With r2SCAN, we obtain for Sr3FeMoO7 in I4mm a net spin moment of 0.04 μB per atom.
With r2SCAN+rVV10, we obtain for CsCu3Te2 in P-3m1 a net spin moment of 0.00 μB per atom.
Calculations on NaPdSn in Pnma with r2SCAN yield a net spin moment of 0.00 μB per atom.
Calculations on HoRu2Ge2 in I4/mmm with r2SCAN (remark: 4f moments left out) yield a net spin moment of 0.00 μB per atom.
Calculations on Ag2CO3 in P-62m with r2SCAN+D4 yield a net spin moment of 0.00 μB per atom.
Calculations on Na3Fe4O8 in C2/m with r2SCAN+U (remark: the magnetic order is undecided) yield a net spin moment of 0.73 μB per atom.
Calculations on HfPd in Cmcm with r2SCAN yield a net spin moment of 0.00 μB per atom.
Calculations on OsAl3 in P63/mmc with r2SCAN yield a net spin moment of 0.00 μB per atom.
With HSEsol, we obtain for Cs3Sb2I6Cl3 in P-3m1 a net spin moment of 0.00 μB per atom.
Calculations on Tl2Mn2CrS4 in Ibam with r2SCAN+rVV10 yield a net spin moment of 0.00 μB per atom.
With PBEsol, we obtain for Cs4(N3)3I in Im-3 a net spin moment of 0.00 μB per atom.
Calculations on KNbSiO5 in P41 with r2SCAN yield a net spin moment of 0.00 μB per atom.